Simulation summary

Compound & Space group & Case & measured & Functional & Remark & Calculated energy gap [eV] \\
\hline
CdMg2O4Zn & P-4m2 & - & - & r2SCAN meta-GGA & - & 1.8 \\
orthorhombic GeN2Zn & - & ε_[100] = +2.25%, uniaxial & unstrained GeN2Zn (orthorhombic, Pna21): band gap = 3.3 eV (direct) & HSE06 hybrid DFT & - & 3.2 \\
BaO6Pb2Ru & R-3 & same cell size and shape as CaRuPb2O6 & - & DFT (PBEsol) & - & 0.0 \\
Au4FeNi2Ru & P4mm & superlattice with 2/2 periodicity & - & PBEsol+DMFT & - & 0.0 \\
Ir3Ru & Pmmm & - & - & TM & - & 0.0 \\
Li5N3Si & C2/c & - & - & HSE06 hybrid DFT & - & 3.6 \\
NaNbO6Sc2 & R3 & - & - & r2SCAN meta-GGA & - & 4.2 \\
CoNiRu2Si4Sr4 & P1 & - & - & SG4 & - & 0.0 \\
Dy4GaS9Sb & Aea2 & - & band gap = 2.58 eV (orthorhombic) & HSE06 hybrid DFT & 4f levels left out & 3.1 \\
C8H11N7O5 & P-1 & - & - & HSE06 hybrid DFT & - & 3.4 \\
Cs2NaLi2Br5 & P1 & -3% uniaxial strain along [100] & - & GW (G0W0@r2SCAN) & - & 6.9 \\
Cr3Sb(PO4)6 & P1 & - & - & HSE06 hybrid DFT & - & 1.1 \\
fluorite-type O2Si & - & - & O2Si (phase not stated): band gap = 9.0 eV (300 K) & PBE0 & - & 4.4 \\
MoSi8VW2 & P4/mmm & - & - & LAK & - & 0.0 \\
O5Ta2 & Pmmn & +4.5% biaxial strain parallel to (001) & unstrained O5Ta2 (phase not stated): band gap = 4.0 eV & DSH & - & 4.4 \\
CaO4Te & P2/c & same cell size and shape as CaWO4 & - & DD-PBE0+SOC & - & 5.0 \\
Y4CoPd3Sb4 & P-43m & - & - & r2SCAN+rVV10 & - & 0.0 \\
Cu4PdPt5 & P4/mmm & - & - & r2SCAN meta-GGA & - & 0.0 \\
C10H12N4O2SZn & P-1 & - & - & HSE06 hybrid DFT & - & 2.9 \\
Ca4GeP & P4/mmm & - & - & HSE06 hybrid DFT & - & 0.0 \\
AcHf15LaO48Sr15 & P1 & - & - & r2SCAN0 & - & 6.8 \\
C7H7NO5 & P21/c & - & - & HSE06 hybrid DFT & - & 4.8 \\
PbPt4Si3Ti4 & I-42m & same cell size and shape as Ti4Pt4GeSi3 & - & HSE06 hybrid DFT & - & 1.6 \\
GeS2 & P3121 & - & GeS2 (amorphous): optical gap = 3.2 eV (298 K, approximate) & HISS & - & 3.6 \\
Co4Nb2O9 & P-3c1 & - & - & B3LYP & - & 3.5 \\
Hf3O10Sr4 & I4/mmm & - & - & HSE06 hybrid DFT & - & 5.2 \\
Ba3Cu2Mg2P4 & P-3m1 & - & - & evGW@r2SCAN & - & 0.6 \\
AgAsBaS3 & C2/m & - & - & HSE06 hybrid DFT & - & 2.0 \\
CoNiRhRu & Cmm2 & - & - & HSE06 hybrid DFT & doubtful: the cell isn't fully relaxed & 0.0 \\
C8H6N2O2Te4 & P-1 & biaxially strained by +3% in the (010) plane, cell otherwise fixed & - & r2SCAN+D3(BJ) & doubtful: the gap is so narrow that the bands may be crossed or inverted & 0.1 \\
AuNiPd2Sn2 & P3m1 & - & - & r2SCAN meta-GGA & - & 0.0 \\
Cl6PdTl2 & Fm-3m & - & - & HSE06 hybrid DFT & - & 1.7 \\